monoclinic In3Te2Se2 (C2/m, no. 12) / r2SCAN+rVV10 / ΔHf -0.5 eV atom⁻¹
CsNa2CeBr8 (P2/m) / r2SCAN+rVV10 / ΔHf -1.6 eV atom⁻¹
trigonal lithium hexafluorozirconate / r2SCAN+rVV10 / ΔHf -3.7 eV atom⁻¹
rhombohedral cesium copper iridium fluoride Cs2Cu3IrF12 (R-3m, no. 166) / r2SCAN / ΔHf -2.1 eV atom⁻¹
trigonal Cs3Rb(SeO3)2 (P-3m1, no. 164) / r2SCAN+rVV10 / ΔHf -1.6 eV atom⁻¹
trigonal calcium aluminum carbide CaAl2C2 (P-3m1, no. 164) / PET-OMAD-S (machine-learned potential) / ΔHf -0.2 eV atom⁻¹
InSbSi2Te6 (P312) / r2SCAN+rVV10 / ΔHf -0.2 eV atom⁻¹
Na2TlNpBr8 (P2/m) / r2SCAN+rVV10 / ΔHf -1.4 eV atom⁻¹
tetragonal Cu-Ag-Zn compound Cu2AgZn (P4/mmm, no. 123) / PBEsol / ΔHf 0.0 eV atom⁻¹
tetragonal Hf-Fe-Pd compound Hf5Fe4Pd (P4/mmm, no. 123) / PBEsol / ΔHf -0.4 eV atom⁻¹
orthorhombic Ba-Ag-Al compound Ba4Ag3Al (Pmm2, no. 25) / r2SCAN / ΔHf -0.2 eV atom⁻¹
C40H26Br2 (C2) / r2SCAN+rVV10 / ΔHf 0.0 eV atom⁻¹
C10H6Cl4GaNSe2 (P-1) / r2SCAN+rVV10 / ΔHf -0.2 eV atom⁻¹
YAg2ScO4 (P-3m1) / r2SCAN / ΔHf -2.4 eV atom⁻¹
MgAu3Zn2 (P4/mmm) / r2SCAN / ΔHf -0.4 eV atom⁻¹
orthorhombic CO2 (carbon dioxide) (Pbcn, no. 60) / LDA / ΔHf -1.4 eV atom⁻¹